1. TiBr2 in P-3m1: r2SCANh cell volume per atom 28.2 A^3/atom
2. ordered Na₀.₅Li₀.₅NiF₃ in R3, #146: r2SCAN+U DOS effective mass m_d* of the conduction band 7.7 m0, conduction band effective density of states N_c at 300 K 5.3e+20 cm^-3, spacing of the two lowest conduction bands in the spin channel of the CBM 0.09 eV, energy of the opposite-spin conduction band minimum above the CBM 0.09 eV, effective mass of holes 13 m0, hole DOS mass m_dh 23 m0
3. Eu3NbO6 in P21/c: r2SCAN meta-GGA local magnetic moment on Nb 0.04 Bohr magnetons
4. VNiO₄ in Imma, #74, +2.4% (001) biaxial strain: HSE06 hybrid DFT computed band gap E_g 1.38 eV
5. PbCs₄S₃ in P2₁, #4: r2SCAN+rVV10 n(Cs 5p) per atom summed over filled states 5.9, centre of gravity of the occupied Cs 5p states with respect to the top of the valence band -8.48 eV, n(Pb 6s) per atom summed over filled states 1.7, centre of gravity of the occupied Pb 6s states with respect to the top of the valence band -7.27 eV, n(Pb 6p) per atom summed over filled states 2.1, n(S 3p) per atom summed over filled states 5.1
6. CaCu2Al in R-3m, on the lattice of BaCu2Al: WC density of states within about 0.2 eV of the Fermi energy 0.476 states/eV per atom, mean Fermi velocity ⟨v_F⟩ 7.166 10⁵ m/s
7. Nb₀.₅W₀.₅S₂ in R3m, #160, random substitutional alloy: r2SCAN+rVV10 cell volume per atom 18.7 A^3/atom
8. MnBaTeO₆ in P312, #149: r2SCAN+U Mn–O nearest-neighbor distance 1.91 Å, Te–O nearest-neighbor distance 1.93 Å, Ba–O nearest-neighbor distance 2.69 Å
9. V₃In₂Cl₈ in P6₃mc, #186: HSE06 hybrid DFT computed direct band gap 2.72 eV
10. Cd(C₂H₆OS)₂(SCN)₂ in P-1, #2: r2SCAN+rVV10 average second-order on-site IFC of N atoms 607 N/m, average second-order on-site IFC of H atoms 223 N/m, average second-order on-site IFC of Cd atoms 110 N/m, average second-order on-site IFC of C atoms 764 N/m, average second-order on-site IFC of O atoms 273 N/m, average second-order on-site IFC of S atoms 385 N/m
11. Cd₀.₃₁₂₅Mg₀.₆₈₇₅S₀.₈₁₂₅Se₀.₁₈₇₅/HgMgS (Hg fraction 0.25) heterojunction, (001) orientation, at the in-plane lattice constant of GaAs: HSE06 + spin-orbit coupling conduction-band offset (second layer minus the first layer) -0.387 eV, valence-band offset (first layer minus the second layer) 0.057 eV, computed energy gap of the first layer 3.210 eV, computed energy gap of the second layer 2.880 eV
12. C₁₀H₁₄CoN₈O₂ in P-1, #2: r2SCAN+rVV10 Néel temperature 1.2 K, magnetic transition temperature (MFA) 5.6 K, θ_CW -5.5 K, magnon energy bandwidth 0.96 meV, maximum spin wave speed c_max 1.0 km s⁻¹, lowest magnon velocity 0.09 km s⁻¹